DFT results

Task: estimate the MACE-MPA-0+D3(BJ) (machine-learned potential) result for Al2BP3 (I-4m2, No. 119).
Answer: conventional cell volume (12 atoms) 203.4 Å³ and volume per atom 16.95 Å³

Q: What does r2SCANh give for Ca15Zn4GeO20 (P1)?
A: The conventional cell volume is 525.2 Å³, the number of formula units Z is 1 and the volume per atom is 13.13 Å³.

Q: What does PET-OMAD-S (machine-learned potential) give for Ca3MgS4 (Pm-3m)?
A: The conventional cell volume is 169.8 Å³ and the number of atoms in the cell is 8.

Task: estimate the r2SCAN+SOC result for Ba3SrZnCd (Amm2).
Answer: conventional cell volume 525.7 Å³ and number of formula units Z 2

Task: estimate the GGA-PBEsol result for TiVN2 (R-3m, No. 166).
Answer: conventional cell volume (hexagonal axes, Z = 3) 106.4 Å³

Q: What does vdW-DF2 give for Mg4SeO3 (Pm-3m, No. 221)?
A: The conventional cell volume is 105.9 Å³ and the number of atoms in the cell is 8.

Task: estimate the GGA-PBEsol result for CrAgSe4 (P2/m, No. 10).
Answer: conventional cell volume (Z = 1) 126.5 Å³ and volume per atom 21.09 Å³

Task: estimate the r2SCAN+SOC result for Ga5P4Bi (R3m, No. 160).
Answer: conventional cell volume (hexagonal axes) 669.2 Å³ and number of formula units Z 3

Task: estimate the r2SCAN+D3(BJ) result for LaYO2F2 (P4mm, No. 99).
Answer: conventional cell volume 87.64 Å³, number of atoms in the cell 6 and volume per atom 14.61 Å³

Q: What does r²SCAN give for Na3CuTi3S8 (R-3m, No. 166)?
A: The conventional cell volume (hexagonal axes) is 861.3 Å³ and the number of atoms in the cell is 45.

Q: What does TM give for cubic InN?
A: The conventional cell volume (8 atoms) is 125.4 Å³.

Task: estimate the GGA-PBEsol result for AgCdHgGaTe4 (I-4, No. 82).
Answer: conventional cell volume (Z = 2) 512.3 Å³ and volume per atom 32.02 Å³

Q: What does r²SCAN give for NbRu2Al (Fm-3m, No. 225)?
A: The conventional cell volume (Z = 4) is 233.2 Å³.

Q: What does SCAN give for strontianite (SrCO3) (Pnma)?
A: The conventional cell volume is 253.6 Å³ and the number of atoms in the cell is 20.

Q: What does r2SCAN+U give for CuAu2F12 (C2/c, No. 15)?
A: The conventional cell volume is 772.8 Å³ and the number of formula units Z is 4.

Q: What does r²SCAN give for Y2Pt3PdSn2 (P3m1, No. 156)?
A: The conventional cell volume is 161.3 Å³ and the number of atoms in the cell is 8.

Task: estimate the PET-OMat-S (machine-learned potential) result for Sn2Si3 (Imm2).
Answer: conventional cell volume 522.6 Å³ and number of formula units Z 4

Task: estimate the SCAN+rVV10 result for Mg4Pd3In (P4/mmm, No. 123).
Answer: conventional cell volume (Z = 1) 132.2 Å³ and volume per atom 16.53 Å³

Task: estimate the r²SCAN result for Ni2Ga2Si (P3m1, No. 156).
Answer: conventional cell volume (5 atoms) 65.60 Å³

Task: estimate the r²SCAN result for MgBeSiB5 (Cmce, No. 64).
Answer: conventional cell volume 622.1 Å³, number of atoms in the cell 64 and volume per atom 9.720 Å³

Task: estimate the r²SCAN result for BaZn2BiAs (Pnma).
Answer: conventional cell volume (Z = 4) 528.8 Å³

Q: What does r2SCAN+U+rVV10 give for RbCoRuCl6 (C2)?
A: The conventional cell volume is 489.4 Å³ and the number of atoms in the cell is 18.

Q: What does GGA-PBEsol give for ordered HgAl1.5Ga0.5Te4 (C2, No. 5)?
A: The conventional cell volume (28 atoms) is 884.2 Å³.

Q: What does r²SCAN give for YPd2Cu3 (P6/mmm)?
A: The conventional cell volume (Z = 1) is 94.56 Å³.